r2SCAN+rVV10 run on K2SnBr6 [P4/mnc] finished: electron mass (in the ab plane) = 0.52 m_e, electron mass (along c) = 0.47 m_e
DFT (r2SCAN) run on MgZn3S4 [P-43m] finished: volume = 20.3 Å³ per atom
hybrid DFT (HSE06) run on ordered HgGa2Ge0.5Si0.5P4 [P-42m] finished: lattice thermal conductivity in its best direction at 300 K by the Boltzmann equation in HSE06 = 14.77 W/(m K), share of the lattice thermal conductivity in HSE06 at 300 K that is left in grains of 50 nm = 28 %
r2SCAN+rVV10 run on Cs3Be2Cl8 [R-3m] finished: volume = 29.2 Å³ per atom